Simulation summary

At the r²SCAN level, Sr$_{3}$DyRhO$_{6}$ (space group R$\bar{3}$c) shows an ε(0) of 13.3.